Calculated properties

r²SCAN+rVV10 with HSE06 band edges gives the ZrMo2(110) (Fd-3m)/AlN(11-20) (P63mc) interface (remark: this method failed a lab check: a barrier's change between two metals on one substrate) a Schottky barrier height for electrons of 2.72 eV and a Schottky barrier height for holes of 2.93 eV. r²SCAN with HSE06 band edges gives TiS on Ge(001) (remark: this method failed its lab check) a Schottky barrier height for electrons of 0.62 eV and a Schottky barrier height for holes of 0.03 eV. r²SCAN+rVV10 with HSE06 band edges predicts that the Mo2GaC(0001) (P63/mmc)/HfZrO4(001) (P21) [ferroelectric hafnia (100)] interface (remark: this method failed a lab check: a barrier's change between two metals on one substrate) has a Schottky barrier height for electrons of 1.76 eV and a Schottky barrier height for holes of 3.96 eV. r²SCAN+rVV10 with HSE06 band edges gives the YMg(110) (Pm-3m)/AlGaN2(100) (Pmc21) [wurtzite (11-20)] interface (remark: this method failed a lab check: a barrier's change between two metals on one substrate) a Schottky barrier height for electrons of 1.88 eV and a Schottky barrier height for holes of 2.50 eV.